DFT results

DFT-PBEsol run on Li3B2 in #141 finished: unit cell volume = 246.6 Å³, number of formula units Z = 4, volume per atom = 12.33 Å³
DFT-r2SCAN run on BaSi2B2O8 in #62 finished: unit cell volume (Z = 4) = 606.8 Å³
DFT-PBEsol run on Pb2AlNbO6 in Fm-3m finished: unit cell volume (40 atoms) = 478.5 Å³
DFT-r2SCAN run on BaSrPdGa in #160 finished: unit cell volume (hexagonal axes, 12 atoms) = 440.4 Å³
r²SCAN+rVV10 run on Rb2SrZn2Se4 in #12 finished: unit cell volume (Z = 2) = 520.7 Å³
DFT-r2SCAN run on LaAl4 in #139 finished: unit cell volume (10 atoms) = 211.4 Å³, volume per atom = 21.14 Å³
PET-OMat-S (machine-learned potential) run on ordered Sr0.5Ba0.5ZrO3 in #225 finished: unit cell volume (40 atoms) = 594.8 Å³
DFT-PBEsol run on Zr4GaGeC2 in #187 finished: unit cell volume = 130.9 Å³, number of atoms in the cell = 8, volume per atom = 16.37 Å³
PBEsol+D3(BJ) run on Ag2Se (disilver selenide) in #224 finished: unit cell volume = 168.6 Å³, number of atoms in the cell = 6
DFT-r2SCAN run on CaYSiBO6 in #8 finished: unit cell volume = 724.2 Å³, number of formula units Z = 6
DFT-r2SCAN run on GeS2 in Ibam finished: unit cell volume = 340.0 Å³, number of formula units Z = 4
DFT-PBEsol run on TiMo3Ga2C2 in #156 finished: unit cell volume (Z = 1) = 104.0 Å³, volume per atom = 13.00 Å³
DFT-HSE06 run on TiTe3 (titanium tritelluride) in #123 finished: unit cell volume = 114.5 Å³, number of atoms in the cell = 4
PET-OMAD-S (machine-learned potential) run on La6Tl3In in #25 finished: unit cell volume (Z = 1) = 308.4 Å³, volume per atom = 30.84 Å³
PET-MAD-S 1.6 (machine-learned potential) run on ordered Zr0.5Ti0.5Si2 in #22 finished: unit cell volume = 368.0 Å³, number of atoms in the cell = 24, volume per atom = 15.33 Å³
r²SCAN+D3(BJ) run on Sn3Se2S4 in #2 finished: unit cell volume (9 atoms) = 217.1 Å³, volume per atom = 24.13 Å³